First-principles data

| Crystal | Space group | Functional | Remark | Result |
|---|---|---|---|---|
| ZnGeS3 | Cm, No. 8 | r2SCAN+D4 | - | conventional cell volume (Z = 2) 211.7 Å³ |
| C29H23OP | Cc | PET-OMAD-S+D3(BJ) (machine-learned potential) | doubtful: the cell isn't fully relaxed | unit cell volume (Z = 4) 2088 Å³ |
| Ti2AlC MAX phase | P63/mmc | TM | - | volume of the unit cell (8 atoms) 109.8 Å³ |
| YNbGe | P4/nmm, No. 129 | r2SCAN+rVV10 | - | unit cell volume 126.2 Å³; number of atoms in the cell 6; volume per atom 21.04 Å³ |